| Formula | Space group | Method | Result |
|---|---|---|---|
| TiNi2Al | Fm-3m | vdW-DF2 | volume of the conventional unit cell 215.2 Å³; number of formula units Z 4; volume per atom 13.45 Å³ |
| Mo3TiC4 | Cmmm | HSE06 | cell volume V 160.4 Å³; number of formula units Z 2; volume per atom 10.03 Å³ |